We ran MS-B86bl on MoAl$_{2}$Cu (P4/mmm) and found that its unit cell volume (4 atoms) is 56.67 Å³. When Ca$_{2}$VO$_{4}$ (Fd-3m) is calculated with PBEsol, the volume of the unit cell (Z = 8) is 726.7 Å³ and the volume per atom is 12.98 Å³. We ran SevenNet-0 (machine-learned potential) on Sb2CrO2Te3 (I4/mmm) and found that its cell volume V (Z = 2) is 354.2 Å³. When SrFe3Ti4O12 (Im-3) is calculated with PBE+U, the cell volume V (40 atoms) is 435.6 Å³. We ran r2SCAN on MgBe2O3 (P61) and found that its unit cell volume is 305.3 Å³ and its number of formula units Z is 6. When ScSnIO$_{6}$ (P312) is calculated with PET-OMat-S (machine-learned potential), the unit cell volume is 132.5 Å³, the number of formula units Z is 1 and the volume per atom is 14.72 Å³. When Cd$_{2}$Hg$_{2}$SSe$_{3}$ (Pm) is calculated with Stillinger-Weber (force field), the volume of the conventional unit cell is 217.1 Å³ and the number of formula units Z is 1. When Ca$_{2}$P$_{2}$S$_{6}$ (P2$_{1}$/c) is calculated with r2SCAN+rVV10, the cell volume (20 atoms) is 433.6 Å³ and the volume per atom is 21.68 Å³. We ran HSE06 on BaZnNiGa (R3m) and found that its unit cell volume (hexagonal axes, Z = 3) is 280.6 Å³. When Sn3Mn3Se2Te4 (P3m1) is calculated with SevenNet-0 (machine-learned potential) (remark: doubtful: it relaxed to a cell whose proportions differ from the given one's by over 8%), the volume of the unit cell is 428.7 Å³ and the number of formula units Z is 1. When Pt$_{8}$Ag (P-31m) is calculated with r2SCAN, the unit cell volume is 138.9 Å³, the number of atoms in the cell is 9 and the volume per atom is 15.43 Å³. When cadmium sulfide (CdS) (R3m) is calculated with r2SCAN, the unit cell volume (hexagonal axes) is 457.1 Å³ and the number of atoms in the cell is 18.